{"compound": "C15H17N3O", "space_group": "P-1", "method": "r2SCAN + SOC", "hole-band spin splitting [meV]": 0.00, "linear-in-k valence-band spin-splitting parameter [eV Å]": 0.00, "CB spin splitting [meV]": 0.00, "SOC-induced spin-splitting parameter α (conduction band) [eV Å]": 0.00}
{"compound": "orthorhombic CaPb2S3", "space_group": "Immm", "method": "r2SCAN + SOC", "hole-band spin splitting [meV]": 0.00, "linear-in-k valence-band spin-splitting parameter [eV Å]": 0.00, "CB spin splitting [meV]": 0.00, "SOC-induced spin-splitting parameter α (conduction band) [eV Å]": 0.00}
{"compound": "tetragonal Cs4HfS4", "space_group": "I-42m", "method": "r2SCAN + SOC", "hole-band spin splitting [meV]": 7, "CB spin splitting [meV]": 5, "SOC-induced spin-splitting parameter α (conduction band) [eV Å]": 0.12}
{"compound": "monoclinic Li2Tl2ThS4", "space_group": "C2/m", "method": "r2SCAN + SOC", "hole-band spin splitting [meV]": 0.00, "linear-in-k valence-band spin-splitting parameter [eV Å]": 0.00, "CB spin splitting [meV]": 0.00, "SOC-induced spin-splitting parameter α (conduction band) [eV Å]": 0.00}
{"compound": "Ba4Te3Br2", "space_group": "C2/m", "method": "r2SCAN + SOC", "hole-band spin splitting [meV]": 0.00, "linear-in-k valence-band spin-splitting parameter [eV Å]": 0.00, "CB spin splitting [meV]": 0.00, "SOC-induced spin-splitting parameter α (conduction band) [eV Å]": 0.00}
{"compound": "tetragonal Li2AuPS4", "space_group": "I-4", "method": "r2SCAN + SOC", "hole-band spin splitting [meV]": 29, "linear-in-k valence-band spin-splitting parameter [eV Å]": 0.32, "CB spin splitting [meV]": 15, "SOC-induced spin-splitting parameter α (conduction band) [eV Å]": 0.10}
{"compound": "Ca2ScInO5", "space_group": "Cmc21", "method": "r2SCAN + SOC", "hole-band spin splitting [meV]": 1, "CB spin splitting [meV]": 0.00}
{"compound": "monoclinic ZrSi2O6", "space_group": "C2/c", "method": "r2SCAN + SOC", "hole-band spin splitting [meV]": 0.00, "linear-in-k valence-band spin-splitting parameter [eV Å]": 0.00, "CB spin splitting [meV]": 0.00, "SOC-induced spin-splitting parameter α (conduction band) [eV Å]": 0.00}
{"compound": "monoclinic YZnInTe3", "space_group": "P21/m", "method": "r2SCAN + SOC", "hole-band spin splitting [meV]": 0.00, "linear-in-k valence-band spin-splitting parameter [eV Å]": 0.00, "CB spin splitting [meV]": 0.00, "SOC-induced spin-splitting parameter α (conduction band) [eV Å]": 0.00}
{"compound": "orthorhombic BaSrZnP2", "space_group": "Cmc21", "method": "r2SCAN + SOC", "hole-band spin splitting [meV]": 0.00, "linear-in-k valence-band spin-splitting parameter [eV Å]": 0.09, "CB spin splitting [meV]": 0.00}
{"compound": "monoclinic LiTlSnSe2", "space_group": "C2/m", "method": "r2SCAN + SOC", "hole-band spin splitting [meV]": 0.00, "linear-in-k valence-band spin-splitting parameter [eV Å]": 0.00, "CB spin splitting [meV]": 0.00, "SOC-induced spin-splitting parameter α (conduction band) [eV Å]": 0.00}
{"compound": "tetragonal CsTlSnCl4", "space_group": "I4mm", "method": "r2SCAN + SOC", "hole-band spin splitting [meV]": 4, "CB spin splitting [meV]": 26, "SOC-induced spin-splitting parameter α (conduction band) [eV Å]": 0.79}
{"compound": "orthorhombic KZnScS3", "space_group": "Cmcm", "method": "r2SCAN + SOC", "hole-band spin splitting [meV]": 0.00, "linear-in-k valence-band spin-splitting parameter [eV Å]": 0.00, "CB spin splitting [meV]": 0.00, "SOC-induced spin-splitting parameter α (conduction band) [eV Å]": 0.00}
{"compound": "orthorhombic KHSiO3", "space_group": "Cmce", "method": "r2SCAN + SOC", "hole-band spin splitting [meV]": 0.00, "linear-in-k valence-band spin-splitting parameter [eV Å]": 0.00, "CB spin splitting [meV]": 0.00, "SOC-induced spin-splitting parameter α (conduction band) [eV Å]": 0.00}
{"compound": "orthorhombic Bi5O7Br", "space_group": "Cmce", "method": "r2SCAN + SOC", "hole-band spin splitting [meV]": 0.00, "linear-in-k valence-band spin-splitting parameter [eV Å]": 0.00, "CB spin splitting [meV]": 0.00, "SOC-induced spin-splitting parameter α (conduction band) [eV Å]": 0.00}
{"compound": "C10H10F4N3NbO", "space_group": "Cc", "method": "r2SCAN + SOC", "hole-band spin splitting [meV]": 0.00, "CB spin splitting [meV]": 0.00}